Task: estimate the HSE result for Mg on Li's site in Li3AlF6 (Pna21) (site 4a at 0.1 0.05 0).
Answer: (+/-) transition level above the valence band 9.02 eV and (+/-) transition level below the conduction band 1.68 eV

Task: estimate the r²SCAN result for Y4PtS2 (Cmcm, No. 63).
Answer: net magnetization 0.1 μ_B/atom

Task: estimate the r²SCAN result for orthorhombic chrome carbide.
Answer: largest on-site spin moment (sphere-integrated) 1.46 μB and energy of the most stable non-altermagnetic spin configuration with respect to the most stable altermagnetic one -40 meV per magnetic atom

Q: What does r2SCAN+rVV10 give for zirconium diboride (0001)/indium monoselenide (0001) (P-6m2) (remark: this method failed a lab check: work of separation)?
A: The ideal work of separation (W_sep) is 2.24 J m-2.

Q: What does r2SCAN+rVV10 give for copper (111) on Al-terminated titanium aluminum carbide 312 (0001)?
A: The separation work is 3.31 J m-2, the work of adhesion W_ad (at most 2γ_metal) is 3.31 J m-2, the wetting angle is 38 ° and the interface distance d_int is 2.09 angstrom.

Q: What does r2SCAN with HSE06 band edges give for H_i in 3R-copper scandium oxide?
A: The 0–0 transition energy for hole capture starting from charge state -1 is 2.13 eV, the reorganisation energy λ for hole capture by a centre of charge -1 is 0.47 eV, the mean phonon energy E_ph for capture of a hole by the -1 charge state is 61 meV, the lower bound on the Huang–Rhys factor S for hole capture in charge state -1 is 7.6, the classical hole capture barrier (q = -1) is 1.48 eV and the free-to-bound emission peak (radiative hole capture, initial q = -1) is 1.66 eV.

Q: What does DD-r2SCANH give for Ac2HfN2S2 (I4/mmm, No. 139) (under uniaxial strain of +1.5% in the [001] direction)?
A: The calculated direct band gap is 2.152 eV.

Q: What does r2SCAN+rVV10 give for Sb2AsSe (Cm, No. 8)?
A: The width of the energy range where the principal components of Re ε differ in sign is 0.00 eV and the interband ε_2 averaged over 800–2500 nm is 39.

Task: estimate the MS-PBEl result for Cu2CdGeS2Se2 (C2, No. 5).
Answer: CBM effective mass 0.07 m0

Task: estimate the r2SCAN+rVV10 result for Sc2CF2 (R-3m, No. 166).
Answer: second-order elastic constant C11 266 GPa, second-order elastic constant C12 61.1 GPa, second-order elastic constant C13 15.8 GPa, second-order elastic constant C33 48.8 GPa, second-order elastic constant C44 13.2 GPa and second-order elastic constant C14 -8.7 GPa

Task: estimate the r2SCAN+rVV10 result for K3TaTeSe3 (R3m).
Answer: mean Bader atomic volume of potassium 22.7 Å3, mean Bader atomic volume of tantalum 16.6 Å3, mean Bader atomic volume of tellurium 51.4 Å3 and mean Bader atomic volume of selenium 42.9 Å3

Q: What does r²SCAN give for MgZn2-type ZrRe2?
A: The absorption cross section per particle volume (C_abs/V) for a small sphere immersed in water, 400 to 700 nm is 11 μm²/μm³ and the absorption cross section per particle volume (C_abs/V) for a small sphere immersed in water, 700 to 1350 nm is 3.0 μm²/μm³.